First-principles data

Ga₉NAs₈ (#157), biaxial ε∥ = +1.6%, (10-10) plane | GFN1-xTB (tight binding) | strain energy: 4.098 meV atom⁻¹ | average in-plane normal stress (+ tensile, − compressive): 1.804 GPa